Computed values

1. intermetallic HfZr₂Rh (Cmcm): r2SCAN meta-GGA E_above_hull 30 meV per atom, E_coh per atom 6.24 eV/atom, total DOS at the Fermi energy 0.98 per eV per atom, band value of the electronic specific heat coefficient 9.20 mJ/(mol K²), crystal density 9.36 g cm⁻³, spin-orbit-corrected formation energy per atom -0.446 eV/atom